VWSn in I4/mmm; DFT-PBEsol; volume of the conventional unit cell 211.2 Å³; number of formula units Z 4
Mg2ZnV2O8 in I-4; DFT-HSE06; cell volume 892.3 Å³; number of atoms in the cell 78; volume per atom 11.44 Å³
RuCuZn in P4/nmm; PET-MAD-S 1.6 (machine-learned potential); unit cell volume 77.04 Å³; number of atoms in the cell 6; volume per atom 12.84 Å³
LiCuH2 in P4/mmm; PBEsol+D3(BJ); unit-cell volume 26.73 Å³; number of atoms in the cell 4; volume per atom 6.683 Å³
PuPd6Au in P4/mmm; DFT-r2SCAN; unit-cell volume (Z = 1) 131.5 Å³
BiSb3Te6 in Pm; PBE+D3(BJ); cell volume V 319.6 Å³; number of formula units Z 1
NaSc2NbO6 in P4mm; DFT (LDA); volume of the unit cell 125.4 Å³; number of atoms in the cell 10
C49 titanium disilicide in Cmcm; DFT-PBEsol; cell volume V 166.9 Å³; number of formula units Z 4
Ta2Mn2Ir3Rh in Fmmm; MACE-MPA-0 (machine-learned potential); unit cell volume 472.0 Å³; number of atoms in the cell 32; volume per atom 14.75 Å³
U2Co3Al in P63/mmc; DFT-PBE; unit cell volume (12 atoms) 175.1 Å³
BiFeO4 in I4_1md; DFT-r2SCAN; unit-cell volume 290.2 Å³; number of formula units Z 4
SrAu2O2 in I41/amd; DFT-r2SCAN; unit cell volume (20 atoms) 350.4 Å³
lutetium orthotantalate (LuTaO4) in P2/c; BEEF-vdW; volume of the unit cell 154.4 Å³; number of atoms in the cell 12
Ac2MnPtO6 in P2_1/c; r2SCAN+U; volume of the conventional unit cell (20 atoms) 269.2 Å³
Ti2CS in R3m; PET-OMat-S (machine-learned potential); conventional cell volume (hexagonal axes, Z = 3) 150.2 Å³
hcp iridium in P6_3/mmc; DFT-PBEsol; cell volume 28.22 Å³; number of atoms in the cell 2; volume per atom 14.11 Å³
Ba2BiSb2 in Immm; DFT-r2SCAN; unit cell volume 373.1 Å³; number of atoms in the cell 10
ZnInPTe in R3m; PET-OMAD-S (machine-learned potential); volume of the unit cell (hexagonal axes) 319.8 Å³; number of formula units Z 3
C10H4Br2N4S4 in P2_1/c; HSE06+D3(BJ); unit cell volume (Z = 2) 719.3 Å³
rocksalt potassium iodide; MS2; volume of the unit cell (8 atoms) 355.7 Å³; volume per atom 44.46 Å³
AgSnSe2 in R-3m; DFT-PBE; unit cell volume (hexagonal axes) 283.1 Å³; number of atoms in the cell 12; volume per atom 23.59 Å³
BeCd2ZnSe4 in R3m; DFT-r2SCAN; conventional cell volume (hexagonal axes, 24 atoms) 582.4 Å³; volume per atom 24.27 Å³
Na4Bi2Te in I4/mmm; optB86b-vdW; cell volume V 416.6 Å³; number of formula units Z 2; volume per atom 29.76 Å³
Ti4TaPd3 in P4/mmm; DFT-r2SCAN; unit cell volume (8 atoms) 127.9 Å³